[DFT (r2SCAN)] RhRu5Hf6 [#71]: electron occupation of the 5d subshell per hafnium atom = 2.8, DOS-weighted average of E − EF over occupied Hf 5d states = -3.32 eV, electron occupation of the 4d subshell per ruthenium atom = 7.4, DOS-weighted average of E − EF over occupied Ru 4d states = -3.10 eV, electron occupation of the 4d subshell per rhodium atom = 8.3, DOS-weighted average of E − EF over occupied Rh 4d states = -3.66 eV
[r2SCAN with HSE06 band edges] AlGaP2 [#115], Mg incorporated on the Al sublattice, optimal growth conditions for forming the defect: formation energy E_f of the defect with charge 0 for a Fermi level at the top of the valence band = 1.72 eV, formation energy E_f of the defect with charge -1 for a Fermi level at the top of the valence band = 1.78 eV
[DFT (r2SCAN)] AlGa3Ag4 [#12]: real part of the dielectric function at 633 nm = -24, imaginary part of the relative permittivity at 633 nm = 22
[DFT (r2SCAN)] Cu2Sr4O7 [#14], T = 600 K: intragranular κ_lat along the a axis (grain size 100 nm) = 2.0 W/mK, phonon thermal conductivity in the b direction inside one 100 nm grain = 1.6 W/mK, single-grain lattice thermal conductivity κl (c axis, 100 nm grain) = 1.7 W/mK
[DFT (r2SCAN)] AgRh3La2 [#166]: second-order elastic constant C33 = 185.6 GPa, second-order elastic constant C44 = 21.25 GPa, Voigt-Reuss-Hill Poisson ratio ν_VRH = 0.389, longitudinal sound velocity vl (polycrystalline) = 4.095 km/s, speed of sound (shear waves, polycrystal) = 1.748 km/s, θD^el = 218.7 K
[DFT (r2SCAN)] Cu2TiZrGe4 [#99]: calculated E_gap = 0.00 eV
[DFT (r2SCAN)] BiBS3O12 [#15]: average net Bader charge per Bi atom = 2.33 e, average net Bader charge per B atom = 2.46 e, average net Bader charge per S atom = 4.11 e, average net Bader charge per O atom = -1.43 e
[DFT (r2SCAN)] V2Eu2SrO8 [#166], Eu-151 Moessbauer spectrometry: chemical isomer shift of europium with respect to EuF3 = -11.7 mm/s, signed quadrupole coupling constant (QCC) of Eu = -31.20 mm/s, electric field gradient Vzz at Eu = -24.8 ×10²¹ V/m², EFG asymmetry parameter η at the Eu site = 0.00